Computed values

Crystal & Symmetry & Theory & Result \\
\hline
CdHg$_3$S$_4$ & R3m & Stillinger-Weber (force field) & unit-cell volume (hexagonal axes) 601.4 Å³; number of formula units Z 3 \\
WMo2N3 & P-3m1 & SevenNet-0 (machine-learned potential) & unit cell volume (12 atoms) 123.0 Å³ \\
rock-salt MgS & Fm$\bar{3}$m & r2SCAN+rVV10 & unit cell volume (8 atoms) 139.8 Å³ \\
CaTiO$_2$Se & Amm2 & GGA-PBE & conventional cell volume (Z = 2) 166.4 Å³ \\
δ-Ni$_2$Al$_3$ & - & r²SCAN & cell volume (Z = 1) 67.60 Å³; volume per atom 13.52 Å³ \\
Pd3Cu & P63/mmc & DFT-LDA & unit cell volume 107.5 Å³; number of formula units Z 2; volume per atom 13.44 Å³ \\
TlVO3 & Pbcm & r²SCAN & unit cell volume (Z = 4) 333.2 Å³ \\
K2PtSb2 & Cmcm & HSE & unit-cell volume 669.2 Å³; number of atoms in the cell 20 \\
C49 HfSi$_2$ & - & r²SCAN & cell volume V 194.2 Å³; number of formula units Z 4; volume per atom 16.18 Å³ \\
LiInF$_4$ & Pbcn & SevenNet-0+D3(BJ) (machine-learned potential) & unit-cell volume 286.9 Å³; number of atoms in the cell 24 \\
VNi6Si & P4/mmm & r²SCAN & unit cell volume 85.12 Å³; number of atoms in the cell 8 \\
AlSi$_6$ & Imma & r²SCAN & cell volume (Z = 12) 1687 Å³ \\